Computed values

According to r²SCAN+U, MnSr3Sb2O9 [P-3m1, No. 164] has a d ln μ/d ln V of the magnetic moment μ of 0.08 and a bulk modulus (K) of 147 GPa. At the r²SCAN level, IrNi3 [I4/mmm, No. 139] shows a d ln μ/d ln V of the magnetic moment μ of 1.66 and a bulk modulus (K) of 243 GPa. At the r²SCAN level, Ca3TaO6 [C2/m] shows a d ln μ/d ln V of the magnetic moment μ of 0.19 and a bulk modulus (K) of 116 GPa. At the r²SCAN level, Ir2Ni6Mn [P-1, No. 2] shows a d ln μ/d ln V of the magnetic moment μ of 1.17 and a bulk modulus (K) of 219 GPa. At the r²SCAN level, Mn2Si [Immm, No. 71] shows a d ln μ/d ln V of the magnetic moment μ of 1.41 and a bulk modulus (K) of 83.8 GPa. At the r²SCAN level, GaRhTi [P6_3/mmc, No. 194] shows a d ln μ/d ln V of the magnetic moment μ of 2.76 and a bulk modulus (K) of 175 GPa. At the r²SCAN level, Ta5Mn4Rh [P4/mmm] shows a d ln μ/d ln V of the magnetic moment μ of 1.69 and a bulk modulus (K) of 252 GPa.